Within GGA-PBEsol, CSi3 [R3m] is found to have an atomic volume of 14.2 Å³ per atom.
TlCuMoSe<sub>2</sub>S<sub>2</sub> [C2] was studied in HSE06, where its theoretical band gap equals 1.55 eV.
Within r²SCAN, V<sub>2</sub>NiPd [P4/mmm] is found to have a formation energy from the elements of -0.18 eV/atom.
Within r²SCAN, NbCoCuGa [F-43m] is found to have a theoretical E<sub>g</sub> (direct) of 0.31 eV.
Within HSE06, a P dopant on an As site (next to 4 In) in In<sub>4</sub>Ga<sub>3</sub>As<sub>3</sub>Sb<sub>4</sub> [P1] (1/6 substitution) is found to have a theoretical width of the largest electronic gap close to E<sub>F</sub> of 0.407 eV and a theoretical energy gap between occupied and unoccupied states of 0.407 eV.
Within HSE06, a (010)-oriented PbSn<sub>3</sub>Te<sub>4</sub> surface [Cmmm] (PbSnTe<sub>2</sub>-terminated, with Sn<sub>2</sub>Te<sub>2</sub> beneath, from the bulk band edges) is found to have an E<sub>vac</sub> − E<sub>CBM</sub> of 3.54 eV.
Ni2TiGe [Fm-3m] was studied in HSE06, where its theoretical band gap equals 0.00 eV.
HgGaS2 [I4/mcm] (on the lattice of InGaS2) was studied in r²SCAN, where its lowest optical-branch frequency at the BZ center (negative for an imaginary mode) equals -189.3 cm-1.
GeF<sub>3</sub> [Fm-3m] was studied in r²SCAN, where its distance to the convex hull equals 34 meV atom⁻¹, its energy of cohesion equals 4.03 eV/atom and its crystallographic density D<sub>x</sub> equals 3.30 g/cm^3.
Within HSE06, Cd<sub>5</sub>ZnSeS<sub>3</sub>Te<sub>2</sub> [Cm] ((010) in-plane biaxial strain of -3%, no out-of-plane cell relaxation) is found to have a theoretical lowest direct bandgap of 1.617 eV, a strain-induced change in total energy of 19.38 meV atom⁻¹ and a mean in-plane stress σ<sub>∥</sub> (positive = tensile) of -3.893 GPa.
Within r²SCAN, the (02-21) surface of Cu3Ti4Te8 [P-3m1] is found to have a surface energy σ of 0.22 J m-2.
BaFe<sub>3</sub>(PO<sub>4</sub>)<sub>3</sub> [Imma] was studied in r2SCAN+U, where its theoretical E<sub>g</sub> (direct) equals 1.76 eV.
Within HSE06, a neutral interstitial B atom in RuRhAl<sub>12</sub> [Amm2] (periodic cell with 28 atoms) is found to have a density of states within about 0.4 eV of the Fermi energy of 0.254 states/eV per atom.
CrNp<sub>8</sub>S<sub>17</sub> [C2/m] was studied in r²SCAN, where its plasma frequency ω<sub>p</sub> equals 0.21 eV, its r.m.s. Fermi speed equals 0.86 ×10⁵ m/s, its lowest free-carrier plasma energy equals 0.12 eV, its largest intraband plasma frequency equals 0.29 eV, its ρλ along the most favorable axis equals 582 ×10⁻¹⁶ Ω m² and its spin polarisation of the current equals 100 %.
UFeAs<sub>2</sub> [P4/nmm] was studied in r²SCAN, where its maximum local magnetic moment equals 2.94 μB, its magnetization equals 0.00 T and its absolute spin polarisation at the Fermi level equals 0.00 %.
Mg<sub>2</sub>NbO<sub>3</sub> [P-3m1] was studied in PBEsol+DMFT, where its largest long-lived d-shell local moment in the paramagnetic state equals 0.110 μB, its largest instantaneous d-electron local moment equals 1.533 μB and its effective mass enhancement equals 1.152.
Within r²SCAN, Ba<sub>2</sub>LaCo<sub>2</sub>TaO<sub>8</sub> [P4/mmm] is found to have a distance to the convex hull of 28 meV atom⁻¹, an energy of cohesion of 6.17 eV/atom and a crystallographic density D<sub>x</sub> of 7.33 g/cm^3.
delta-Al<sub>3</sub>Ni<sub>2</sub> was studied in LDA, where its atomic volume equals 13.0 Å³ per atom.
Within HSE06, Hg<sub>2</sub>Cd<sub>2</sub>Se<sub>2</sub>TeS [P1] is found to have an atomic volume of 29.7 Å³ per atom.
La5RuGa2 [Pbam] was studied in r²SCAN, where its interband ε<sub>2</sub> at 0.5 eV equals 73, its interband ε<sub>2</sub> at 0.75 eV equals 56, its interband ε<sub>2</sub> at 1 eV equals 36, its interband ε<sub>2</sub> at 1.25 eV equals 29, its interband ε<sub>2</sub> at 1.5 eV equals 24 and its interband ε<sub>2</sub> at 2 eV equals 22.
Sb on Si's site next to interstitial Si in diamond cubic Si [Fd-3m] was studied in r²SCAN (remark: Sb_Si–Si_i(+1) is lower with its parts further apart), where its (+2/+1) level relative to the valence band maximum equals 0.28 eV and its (+1/0) level relative to the valence band maximum equals 0.53 eV.
Ca5Si2N6 [C2/c] was studied in r²SCAN, where its K<sub>0</sub> equals 105 GPa.
the Ti<sub>3</sub>Pt<sub>5</sub>/CdTe(001) interface was studied in r²SCAN, where its interface energy per unit area equals 1.02 J m-2.
Within r2SCAN+rVV10, Cs<sub>2</sub>AgVS<sub>4</sub> [Fddd] is found to have a zz component of the Cs electric-field-gradient tensor in its principal axis system of 2.12 ×10²¹ V/m², a η of the EFG at Cs of 0.69, a magnitude of C<sub>Q</sub>(Cs) of 0.176 MHz, a highest NQR transition frequency for Cs of 0.036 MHz, a zz component of the Ag electric-field-gradient tensor in its principal axis system of -5.56 ×10²¹ V/m² and a η of the EFG at Ag of 0.21.
Ra<sub>2</sub>MnNbO<sub>6</sub> [I4/mmm] was studied in r2SCAN + spin-orbit coupling, where its orbital magnetic moment of manganese with spins along c equals -0.025 μB and its orbital moment μ<sub>L</sub> of Mn with magnetisation parallel to [1 −1 0] equals -0.003 μB.
Within r2SCAN+rVV10, Ba<sub>2</sub>GeS<sub>4</sub> [Pnma] is found to have an RMS atomic displacement (Ba, a axis, 298 K) of 0.112 angstrom, an rms displacement u<sub>rms</sub> of Ba along [010] at T = 298 K of 0.137 angstrom, a square root of the c-axis mean-square displacement (MSD) of Ba at 298 K of 0.155 angstrom, an RMS atomic displacement (Ge, a axis, 298 K) of 0.097 angstrom, an rms displacement u<sub>rms</sub> of Ge along [010] at T = 298 K of 0.096 angstrom and a square root of the c-axis mean-square displacement (MSD) of Ge at 298 K of 0.106 angstrom.
Within PET-OMat-S (machine-learned potential), a Pb dopant on an In site in barium indate [C2/m] (1/8 substitution) is found to have a substitution energy of 1.71 eV.
Within r²SCAN, Co<sub>2</sub>CrGe [P4/mmm] is found to have a formation energy from the elements of -0.01 eV/atom.
Ba<sub>3</sub>SrGe<sub>2</sub>O<sub>8</sub> [P-3m1] was studied in r²SCAN, where its formation energy from the elements equals -2.69 eV/atom.
Within r2SCAN with HSE06 band edges, a N dopant on an O site in MgHgO<sub>2</sub> [R-3m] is found to have a PL FWHM (300 K, hole capture, initial charge -1) of 0.44 eV.
Within r2SCAN+U, MnTi(BO<sub>3</sub>)<sub>2</sub> [R-3] (600 K) is found to have a lattice thermal conductivity κ<sub>L</sub> in the a direction of 5.3 W/m·K, a κ<sub>ph</sub> ∥ b of 5.3 W/m·K and a c-axis lattice thermal conductivity of 3.7 W/m·K.
Ru<sub>4</sub>IrGa<sub>5</sub> [P4/mmm] was studied in r²SCAN, where its interband ε<sub>2</sub> at 0.5 eV equals 36, its interband ε<sub>2</sub> at 0.75 eV equals 12, its interband ε<sub>2</sub> at 1 eV equals 6.3, its interband ε<sub>2</sub> at 1.25 eV equals 5.0, its interband ε<sub>2</sub> at 1.5 eV equals 4.5 and its interband ε<sub>2</sub> at 2 eV equals 6.3.